Stillinger-Weber (force field) predicts that Zn5STe4 (No. 160) has a conventional cell volume (hexagonal axes) of 795.9 Å³ and a number of formula units Z of 3. MS1 gives CuBC4N4 (P-43m) a volume of the unit cell of 158.1 Å³ and a number of atoms in the cell of 10. HSE06 hybrid DFT predicts that K5CuSbAs (R3m) has a volume of the conventional unit cell (hexagonal axes, 24 atoms) of 814.6 Å³. r2SCAN meta-GGA gives Tl3Ba3HfIrTa4O18 (P-3m1) a unit cell volume (Z = 2) of 811.8 Å³. r2SCAN+U gives barium nickel oxide (BaNi4O8) (No. 164) a unit cell volume of 171.3 Å³ and a number of formula units Z of 1. GGA-PBEsol gives delta′-NbN (No. 194) a unit cell volume (4 atoms) of 42.46 Å³ and a volume per atom of 10.61 Å³. r2SCAN meta-GGA gives SrAgPdF6 (P-31c) a volume of the unit cell of 269.5 Å³, a number of atoms in the cell of 18 and a volume per atom of 14.97 Å³. SevenNet-l3i5 (machine-learned potential) gives indium gallium germanide (In3Ga4Ge2) (No. 189) a cell volume V of 198.1 Å³ and a number of atoms in the cell of 9. r2SCAN meta-GGA gives lithium magnesium chromium hydride (Li4MgCr2H12) (No. 12) a cell volume V (Z = 2) of 337.8 Å³ and a volume per atom of 8.890 Å³. PET-MAD-S 1.6 (machine-learned potential) gives the Ta-Ga compound Ta2Ga3 (No. 83) a unit cell volume of 159.7 Å³ and a number of formula units Z of 2. r2SCAN meta-GGA gives Ti2Pd6Au (C2/m) a conventional cell volume of 272.7 Å³ and a number of formula units Z of 2. r2SCAN meta-GGA predicts that barium bismuth oxide (Ba2Bi2O7) (No. 74) has a volume of the unit cell of 722.9 Å³, a number of formula units Z of 4 and a volume per atom of 16.43 Å³. r2SCAN meta-GGA predicts that the Y-Mg-Co compound Y9Mg4Co (No. 194) has a unit cell volume of 793.2 Å³ and a number of atoms in the cell of 28. r2SCAN+rVV10 predicts that Sr2CoIrSi2 (P-4m2) has a cell volume V (6 atoms) of 140.7 Å³. r2SCAN meta-GGA predicts that Pd8InGa2 (Immm) has a cell volume of 341.7 Å³ and a number of formula units Z of 2. MACE-MPA-0 (machine-learned potential) predicts that In4Ga2As3P3 (P1) has a conventional cell volume of 312.4 Å³, a number of atoms in the cell of 12 and a volume per atom of 26.04 Å³.